vacancy-ordered double perovskite Cs2SnCl6, biaxial ε∥ = -1%, (001) plane by AM05 → mean electron effective mass 0.65 electron masses
KTlSe in Pnma by r²SCAN → mean electron effective mass 0.63 electron masses
HfSSe in P2_1/m by PBE+D3(BJ) → mean electron effective mass 0.65 electron masses
Sr3(BO3)2 in R-3c by r2SCAN+rVV10 → mean electron effective mass 0.48 electron masses
ordered Mg0.5Zn0.5O in P3m1, [0001] axis strained by +4.5%, remaining dimensions unchanged by GGA-PBEsol → mean electron effective mass 0.24 electron masses
MgO in Fm-3m, uniaxially strained by +0.8% along [001] by PBE+D3 → mean electron effective mass 0.35 electron masses
ZnTe in F-43m by GGA-PBEsol → mean electron effective mass 0.09 electron masses [experiment: electron mass 0.122 m_e (cubic)]
ordered Sc0.5Al0.5N in P4/mmm, uniaxially strained by +3.6% along [110] by GGA-PBE → mean electron effective mass 0.26 electron masses
ZnBe3I4Br4 in C2 by r2SCAN+rVV10 → mean electron effective mass 1.66 electron masses
Al3PSb2 in I-4m2, +2.25% shear strain between [001] and [100] by revPBE+D3(BJ) → mean electron effective mass 0.18 electron masses
LiPN2 in I-42d, pressurized to 20 GPa by GGA-PBEsol → mean electron effective mass 0.41 electron masses
ordered Sn0.5Ge0.5S0.5Se0.5 in R3m by r²SCAN → mean electron effective mass 0.28 electron masses
perovskite KMgF3 in Pm-3m by r²SCAN → mean electron effective mass 0.52 electron masses
cubic GaP, biaxial ε∥ = -0.75%, (001) plane by GGA-PBEsol → mean electron effective mass 0.31 electron masses [experiment: GaP (F-43m): electron mass 0.25 m_e (n-type, cyclotron mass, B along [100], pulsed-field cyclotron resonance)]
BN in Fmm2, pressurized to 2 GPa by GFN1-xTB (tight binding) → mean electron effective mass 0.89 electron masses
ordered Sc0.5In0.5N in P-4m2, biaxial ε∥ = +0.5%, (001) plane by GGA-PBEsol → mean electron effective mass 0.27 electron masses
Ca2PI in R-3m, biaxial ε∥ = -2.4%, (11-20) plane by GGA-PBEsol (remark: doubtful) → mean electron effective mass 0.41 electron masses
wurtzite AlN, uniaxially strained by +1% along [11-20] by PBE+D3(BJ) → mean electron effective mass 0.30 electron masses
Mg2TiSiO6 in R3 by GGA-PBEsol (remark: doubtful) → mean electron effective mass 2.10 electron masses
ZnO in F-43m, at 15 GPa by RPBE → mean electron effective mass 0.14 electron masses [experiment: ZnO (phase not stated) at ambient pressure: electron mass 0.27 m_e (4 K)]
ordered AlSb0.75As0.25 in P-43m by GGA-PBEsol → mean electron effective mass 0.17 electron masses
GeSi3 in P3m1, +1.6% biaxial strain in the (0001) plane, other dimensions held by r²SCAN → mean electron effective mass 0.28 electron masses
2H-SnS2 by LDA (VWN) → mean electron effective mass 0.36 electron masses
cubic Na2S by GGA-PBEsol → mean electron effective mass 0.28 electron masses